Boltzmann equation in PET-MAD, on a structure that the potential relaxed and DFT didn't gives MgAlON (space group R3m) (temperature: 300, grain: 20) a direction-averaged κL for 20 nm grains at 300 K from the phonon BTE with an MLIP of 25.78 W/(m K).